{"formula": "Tl2MgH4", "sg": "I4/mmm", "xc": "DFT-PBEsol", "unit cell volume [Å³]": 203.7, "number of formula units Z": 2, "volume per atom [Å³]": 14.55}
{"formula": "PdIn2GeTe5", "sg": "P3m1, trigonal", "xc": "r2SCAN+rVV10", "unit cell volume [Å³]": 271.5, "number of formula units Z": 1}
{"formula": "KIF", "sg": "I4/mmm, tetragonal", "xc": "r2SCAN+rVV10", "unit cell volume [Å³]": 323.2, "number of atoms in the cell": 12, "volume per atom [Å³]": 26.93}
{"formula": "In3Sb", "sg": "Fm-3m, cubic", "xc": "DFT-PBEsol", "unit cell volume (Z = 4) [Å³]": 417.2}
{"formula": "K2GeBr6", "sg": "I4/m", "xc": "LAK", "unit cell volume [Å³]": 557.0, "number of formula units Z": 2}
{"formula": "VMoSe2Te2", "sg": "P3m1", "xc": "rev-vdW-DF2", "cell volume V [Å³]": 270.8, "number of atoms in the cell": 12, "volume per atom [Å³]": 22.56}
{"formula": "TbRhSn", "sg": "P-62m, hexagonal", "xc": "DFT-r2SCAN", "cell volume (Z = 3) [Å³]": 189.1}
{"formula": "PdCu4AuSb", "sg": "I4/mmm, tetragonal", "xc": "DFT-r2SCAN", "conventional cell volume [Å³]": 411.0, "number of atoms in the cell": 28}
{"formula": "CaMg", "sg": "Pm-3m, cubic", "xc": "PET-OMat-S (machine-learned potential)", "cell volume V (Z = 1) [Å³]": 62.45, "volume per atom [Å³]": 31.22}
{"formula": "NaLiNb2O6", "sg": "R32, rhombohedral", "xc": "DFT-PBE", "volume of the unit cell (hexagonal axes) [Å³]": 346.0, "number of formula units Z": 3}
{"formula": "chalcopyrite magnesium germanium arsenide", "xc": "r2SCAN+rVV10", "cell volume V (16 atoms) [Å³]": 390.6}
{"formula": "SrTiNi2Zn", "sg": "Amm2", "xc": "DFT-PBEsol", "volume of the conventional unit cell [Å³]": 177.0, "number of formula units Z": 2}